CuHgMn2O6 in C2/m, no. 12
functional: HSE06
phonon MFP at 50% of cumulative κL at 300 K from the HSE06 Boltzmann transport equation: 75.2 nm
proportion of heat-carrying phonon scattering due to 4-phonon interactions at 300 K (Peierls-Boltzmann equation, HSE06 hybrid functional): 7.4 %